Computed values

formula; space group; case; theory; remark; work function [eV]
ordered W0.125Mo0.875; R-3m; (02-21) surface; DFT-r2SCAN; -; 3.96
Nb2VSe4; C2/m; (20-1) surface, ending in Se over Se and Nb; DFT-r2SCAN; -; 4.67
SiTe; Fm-3m; (100) surface; r2SCAN+rVV10; -; 4.09
LaCo4B; P6/mmm; (10-10) surface, top layer a half-occupied layer of La2Co2, then CoB; DFT-r2SCAN; -; 2.63
Ti2Ta; P6/mmm; (10-11) surface, 9.1 Å film; DFT-r2SCAN; doubtful: a label or description may not fit the structure that was computed; 4.48
Ti2NbSn; P42/mmc; (221) surface; DFT-r2SCAN; -; 3.90
NbPd2; I4/mmm; (100) surface, 10.0 Å film; DFT-r2SCAN; -; 4.33
W3CoB3; Cmcm; (001) surface, top layer WB, then WB and WB; DFT-r2SCAN; -; 4.44
WCr; P4/nmm; (001) surface, 18.0 Å film; BLYP; -; 3.26
GdFe4B; P6/mmm; (10-12) surface; DFT-r2SCAN; -; 4.04
Hf4CN3; P4/mmm; (110) surface, 6.8 Å film; DFT-PBEsol; doubtful; 2.55
HfTa5C4; C2/m; (001) surface, top layer Ta, then C and Ta; DFT-r2SCAN; -; 4.35
CaCo2Ga3; Cmcm; (001) surface, top layer CaGa3, then 2 Co; DFT-r2SCAN; -; 3.19
Ta3Ga2Si4; Fddd; (110) surface; DFT-r2SCAN; -; 4.32
Ti4TaV; C2/m; (110) surface; DFT-r2SCAN; -; 3.61
CaAu2; Imma; (121) surface; DFT-r2SCAN; -; 3.54
Y10RhAl3; P63/mmc; (0001) surface, ending in half a plane of Y over 3 Y; DFT-r2SCAN; -; 2.89
SrPdPt; Imma; (011) surface, top layer Sr, then PdPt2; DFT-r2SCAN; -; 2.04
EuPd2P2; I4/mmm; (001) surface, top layer 2 Pd, then P; DFT-r2SCAN; -; 4.25
Heusler Ni2ZrGa; Fm-3m; (111) surface, top layer Zr, then Ni; DFT-r2SCAN; -; 2.69
Ta5Ru6Sn; P2/m; (121) surface; DFT-r2SCAN; -; 4.50
BiSb; C2/m; (100) surface; r2SCAN+D4; -; 4.07
RhCo2Pt; -; (100) slab, about 7 Å thick, with Al for the outermost Co; DFT-HSE06; doubtful; 4.68
Pt5CdP; P4/mmm; (112) surface; DFT-r2SCAN; -; 5.17
Mo4Cr3; I4/mmm; (100) surface, 7.5 Å film; DFT-r2SCAN; -; 4.03
AgCuHgGeTe4; I-4; (112) surface, top layer Te, then Te, Te, Te and AgCuHgGe; r2SCAN+rVV10; -; 5.70
Zr2PtSi2Ge; -; (100) slab, about 8 Å thick (on the ordered crystal's own axes); DFT-r2SCAN; -; 4.17
GaMo4Te4Se4; F-43m; (311) surface, top layer TeSe, then Ga; DFT-r2SCAN; -; 5.04
Ru2CuAl3; -; (010) slab, about 12 Å thick ({110} on the underlying cubic axes); rMS-RPBEl; -; 4.69
RuNi2Cu; R3m; (11-20) surface, 6.4 Å film; BLYP; doubtful; 3.99
V2AlC; R3m; (11-20) surface, 7.2 Å film; DFT-PBEsol; -; 3.75
Ta3B2; P4/mbm; (301) surface; DFT-r2SCAN; -; 4.18